Simulation summary

At the WC level, TaTi intermetallic [Pm-3m] ((1,1) superlattice) shows a calculated band gap E_g of 0.00 eV. At the MACE-MPA-0 (machine-learned potential) level, W2MnCr3 intermetallic [Amm2] shows a minimum optical phonon frequency ω_min at the Γ point (imaginary modes negative) of 115.2 1/cm. According to DFT (r2SCAN), Ti2CP [P63/mmc] has a titanium 3d occupation number per atom of 2.8, a barycentre of the filled part of the Ti 3d band referenced to the Fermi energy of -2.74 eV, a carbon 2p occupation number per atom of 3.4, a barycentre of the filled part of the C 2p band referenced to the Fermi energy of -3.25 eV, a phosphorus 3p occupation number per atom of 3.8 and a barycentre of the filled part of the P 3p band referenced to the Fermi energy of -3.39 eV. At the the study of adsorption in HSE06+D4 (starting from r2SCAN+rVV10's structures) level, the (100) surface of lead scandium selenide PbSc2Se4 [Pnma] shows an O adsorption energy (HSE06+D4) of 1.37 eV, a S adsorption energy (HSE06+D4) of 0.18 eV and a HSE06-D4 adsorption energy of O relative to that of S of 1.189 eV. At the DFT (r2SCAN) level, Ba2HfO4 [I4/mmm] shows a negative of the reaction energy with solid Cu of 0.00 eV per Cu atom and a first-step mass gain due to Cu uptake of 0.0 %. According to r2SCAN+rVV10 shifted to the HSE06 gap, PtOF2 [Pca21] has a calculated absorption onset relative to the band gap of 0.23 eV, a photon energy at which the direct absorption coefficient reaches 10 μm⁻¹ of 3.01 eV, a direct contribution to the absorption coefficient at 589 nm of 0.00 per μm and an ideal solar cell efficiency for a 0.5 μm thick absorber with direct absorption only of 9.0 %. According to DFT (r2SCAN), the magnesium indium fluoride MgInF5 [C2/c] has a bulk elastic modulus of 94 GPa. According to hybrid DFT (HSE06), MnCuZn6 intermetallic [P4/mmm] (under biaxial strain of -2% in the (001) plane) has a magnetization M of 0.49 Bohr magnetons per atom. According to r2SCAN+rVV10 with HSE06 band edges, the V(Er) defect in cesium sodium erbium chloride Cs2NaErCl6 [Fm-3m] (remark: further charges may be stable) has an E_ZPL (electron capture, initial charge -2) of 3.19 eV, a lattice relaxation energy for electron capture by the -2 charge state of 1.73 eV, an avg. phonon energy (e⁻ capture at q = -2) of 26 meV, a lower bound on the HR factor for electron capture at charge -2 of 66.2, a classical barrier for electron capture by multiphonon emission at a center of charge -2 of 0.31 eV and a PL peak position for radiative electron capture by the -2 charge state of 1.45 eV. At the r2SCAN+U level, CoSi(BO3)2 [R-3] shows a specific heat at constant volume at 298 K of 0.686 J g⁻¹ K⁻¹. At the LDA (VWN) level, MgSn5 intermetallic [P-62m] shows a density of electronic states g(E) within roughly 0.2 eV on either side of the Fermi level of 0.521 states/eV per atom. According to DFT (r2SCAN), GeSi12C [R3m] (+1.5% biaxial strain in the (0001) plane) has a density of electronic states g(E) within roughly 0.4 eV on either side of the Fermi level of 0.045 states/eV per atom, an energy relative to the unstrained structure of 5.853 meV/atom and a mean biaxial stress (tension positive) of 3.245 GPa. According to r2SCAN+U, the gallium aluminum chromium fluoride GaAlCrF6 [C2] has an electron effective mass along b of 10 mₑ, an electron effective mass along a direction 2° from [101] of 17 mₑ and an electron effective mass along a direction 3° from [10−1] of 39 mₑ. At the r2SCAN+SOC level, Sn5SSe3Te [R3m] (using the Pb5SSe3Te cell parameters) shows a calculated minimum direct band gap of 0.312 eV. At the DFT (r2SCAN) level, Co2Au2InSb [P-6m2] shows a magnetization M of 0.29 Bohr magnetons per atom. According to HSE06 + spin-orbit coupling, conduction electrons in barium palladium oxide BaPdO3 [P63mc] has a Seebeck coefficient at 900 K and a carrier concentration of 1e+18 cm⁻³ of -828 μV/K, a Seebeck coefficient at 900 K and a carrier concentration of 1e+19 cm⁻³ of -630 μV/K, a Seebeck coefficient at 900 K and a carrier concentration of 1e+20 cm⁻³ of -432 μV/K and a Seebeck coefficient at 900 K and a carrier concentration of 1e+21 cm⁻³ of -236 μV/K.